Calculated properties

Compound	Symmetry	Theory	Spin-orbit-induced spin splitting in the valence band [meV]	Conduction-band spin splitting Δc [meV]
zinc silicate	I-42d, tetragonal	r²SCAN with spin–orbit coupling	9	0.00